At the DFT (LDA) level, tetragonal TiCoAl5 (No. 123) shows a unit cell volume (7 atoms) of 102.4 Å³ and a volume per atom of 14.63 Å³. According to DFT (LDA), rhombohedral indium(II) telluride (InTe) (No. 160) has a unit cell volume (hexagonal axes) of 410.8 Å³ and a number of atoms in the cell of 12. At the DFT (PBEsol) level, rhombohedral Na5Si(PO4)3 (No. 161) shows a unit cell volume (hexagonal axes, 126 atoms) of 1367 Å³. At the SevenNet-0 (machine-learned potential) level, monoclinic Zr3Ti2N5 (No. 12) shows a unit cell volume (20 atoms) of 226.7 Å³ and a volume per atom of 11.34 Å³. According to hybrid DFT (HSE06), tetragonal La2SbO2 (No. 139) has a unit cell volume of 229.8 Å³, a number of atoms in the cell of 10 and a volume per atom of 22.98 Å³. At the r2SCAN+rVV10 level, tetragonal TiNi2B2 (No. 139) shows a unit cell volume (10 atoms) of 93.17 Å³. According to DFT (LDA), orthorhombic Ti3Te (No. 63) has a unit cell volume of 281.0 Å³, a number of formula units Z of 4 and a volume per atom of 17.56 Å³. According to PBE+D3(BJ), orthorhombic Mo3ReS8 (No. 25) has a unit cell volume (12 atoms) of 205.8 Å³. According to DFT (PBEsol), tetragonal TaZrC2 (No. 129) has a unit cell volume of 94.26 Å³ and a number of atoms in the cell of 8. According to rev-vdW-DF2, monoclinic CaSCl (No. 12) has a unit cell volume of 278.2 Å³, a number of atoms in the cell of 12 and a volume per atom of 23.19 Å³. At the DFT (PBEsol) level, tetragonal SmNiGe (No. 129) shows a unit cell volume (Z = 2) of 112.1 Å³. According to r2SCAN+rVV10, monoclinic CsBe11Hf12VTe12 (No. 8) has a unit cell volume of 1832 Å³ and a number of formula units Z of 2. According to DFT (r2SCAN), monoclinic YCuW2O8 (No. 13) has a unit cell volume (24 atoms) of 292.8 Å³. At the HSE06+D3 level, bcc caesium shows a unit cell volume (2 atoms) of 220.1 Å³. According to r2SCAN+rVV10, triclinic KBaRh3PtBi4 (No. 1) has a unit cell volume of 493.6 Å³ and a number of formula units Z of 2. According to DFT (r2SCAN), ThO (Fm-3m) has a unit cell volume (8 atoms) of 131.3 Å³.